compound, space group, system, method, remark, result
D03 Fe3Ge, -, ε_biax = +2% in the (110) plane, r²SCAN, -, density 8.233 g/cm3; mean nearest-neighbour (NN) spacing 2.472 Å; d_min(Fe–first shell) 2.472 Å; distance from Fe to its farthest first-shell neighbor 2.541 Å; lattice strain perpendicular to the (110) planes -2.148 %
AuO, C2/m, -, r2SCAN+rVV10, -, K0 62 GPa
Sc2SiSe, I4_1/amd, -, r2SCAN+rVV10, -, cell volume per atom 20.3 A^3/atom
Rh2Ir2Cu, P-3m1, -, r²SCAN, -, net magnetization 0.00 μB per atom
Mn0.75Nb0.25NiP, Pnma, random substitutional alloy, r²SCAN, -, mean abs. μ_spin in Mn spheres 3.54 μB; mean abs. μ_spin in Nb spheres 0.05 μB
Ca2AgSn, Fm-3m, -, r²SCAN, -, total DOS at the Fermi energy calculated with SOC 0.50 per eV per atom
ZrAg5, C2/m, -, r²SCAN, -, modulus of elasticity in shear 31.5 GPa; E 85.9 GPa; Poisson ratio 0.36; density 9.67 g/cm3; hydrostatic bulk modulus 106 GPa; A^U 1.5
AuBi2, Fm-3m, -, r2SCAN+rVV10, -, Au 5d PDOS per atom integrated over occupied states 9.6; band center ε_5d − EF of occupied Au states -5.09 eV; Bi 6s PDOS per atom integrated over occupied states 2.0; band center ε_6s − EF of occupied Bi states -11.06 eV; Bi 6p PDOS per atom integrated over occupied states 3.2; band center ε_6p − EF of occupied Bi states -3.32 eV
Ag2ZnIn2S5, Cm, -, HSE06 + spin-orbit coupling, -, thermoelectric power of the undoped crystal along its lowest-resistivity direction at 900 K -166 uV/K; intrinsic S at T = 900 K along the principal axis with the second-largest σ -634 uV/K; intrinsic thermopower along the third most conductive direction at 900 K -749 uV/K
InTiF5, Immm, -, r2SCAN+U, -, enthalpy of formation -3.10 eV/atom
Sr4SbNTe, Cmcm, -, r2SCAN+rVV10, -, electron effective mass 0.33 m0
SrMg2Cd4, I4/mmm, -, r²SCAN, -, ρ × λ (worst axis) 20.5 ×10⁻¹⁶ Ω m²
Pb2(HF2)(PF6)F2, P-1, -, r2SCAN shifted to the HSE06 gap + spin-orbit coupling, -, n∞ 1.63; ion-clamped dielectric constant 2.66; RI at 589 nm 1.65; birefringence in the long-wavelength limit 0.041; birefringence at 589 nm 0.043; Abbe coefficient 46
VSi2C3, P3m1, -, r²SCAN, -, cell volume per atom 10.8 A^3/atom
ScAgHfSe4, Imma, -, optB88-vdW, doubtful: it includes the strain energy of another functional's geometry, enthalpy of formation -1.24 eV/atom
tribarium diantimonide, R-3c, -, r2SCAN+rVV10, -, mean Bader atomic volume of barium 36.6 Å^3; mean Bader atomic volume of antimony 73.1 Å^3
Ca2C3, Fdd2, -, r²SCAN, -, cell volume per atom 16.1 A^3/atom
Mo3Rh2Pt, P4/mmm, in the unit cell of V3Rh2Pt, GGA-PBEsol, -, phonon contribution to the basal-plane electrical resistivity at 300 K 8.518 uOhm cm; c-axis ρe-ph at 300 K 12.92 uOhm cm; EPC constant λ 0.322; electron MFP at 300 K 13.14 nm
Pt2Cd, P-3m1, in the unit cell of Pt2Ag, GGA-PBEsol, -, phonon contribution to the basal-plane electrical resistivity at 300 K 4.004 uOhm cm; c-axis ρe-ph at 300 K 10.09 uOhm cm; EPC constant λ 0.197; electron MFP at 300 K 18.09 nm
GaAl2As3, P6_3mc, "(10-10)-oriented surface, film 3.5 angstroms in thickness", HSE06, -, theoretical electronic band gap 2.92 eV
Y2MgP, R-3m, -, r2SCAN+rVV10, -, EFG Vzz (P) 1.05 ×10²¹ V/m²; EFG asymmetry parameter η at the P site 0.00
Ag3AuTe2, P-1, -, r2SCAN+rVV10, -, C44 10.1 GPa; C55 13.1 GPa; C66 31.0 GPa; C14 -0.5 GPa; C15 1.9 GPa; C16 1.4 GPa
Ba2Ca3Sb4, P2_1/c, -, r2SCAN+rVV10, -, theoretical aV (lowest direct gap) 2.67 eV; hydrostatic bulk modulus 35.9 GPa
Tl2RuBr2Cl4, C2/m, -, r2SCAN+rVV10, -, electron effective mass 2.70 m0